{"compound": "LiRu2Sn", "space_group": "Fm-3m", "method": "r²SCAN", "largest atomic moment [μB]": 0.69, "magnetisation [T]": 0.29, "size of the spin polarisation at Fermi level [%]": 65, "lead of parallel spins over the best other order [meV per magnetic atom]": 23}
{"compound": "Rb2NiO3", "space_group": "Cmcm", "method": "r²SCAN", "largest atomic moment [μB]": 1.79, "magnetisation [T]": 0.00, "lead of parallel spins over the best other order [meV per magnetic atom]": -301}
{"compound": "Al3USi", "space_group": "#65", "method": "r²SCAN", "largest atomic moment [μB]": 2.00, "lead of parallel spins over the best other order [meV per magnetic atom]": -86}
{"compound": "TcTiRa2O6", "space_group": "#38", "method": "r²SCAN+rVV10", "largest atomic moment [μB]": 1.51, "magnetisation [T]": 0.00, "lead of parallel spins over the best other order [meV per magnetic atom]": -330}
{"compound": "HfNiF6", "space_group": "#148", "method": "r²SCAN+U", "largest atomic moment [μB]": 1.77, "magnetisation [T]": 0.00, "lead of parallel spins over the best other order [meV per magnetic atom]": -1}
{"compound": "CuSr2F6", "space_group": "#4", "method": "r²SCAN", "largest atomic moment [μB]": 0.75, "magnetisation [T]": 0.00, "lead of parallel spins over the best other order [meV per magnetic atom]": -9}
{"compound": "CrLiSe2", "space_group": "#227", "method": "GGA-PBE", "largest atomic moment [μB]": 2.87, "magnetisation [T]": 0.47, "lead of parallel spins over the best other order [meV per magnetic atom]": 7}
{"compound": "MnNaCs2Br6", "space_group": "#139", "method": "r²SCAN+U+rVV10", "largest atomic moment [μB]": 4.06, "magnetisation [T]": 0.15, "size of the spin polarisation at Fermi level [%]": 100, "lead of parallel spins over the best other order [meV per magnetic atom]": 15}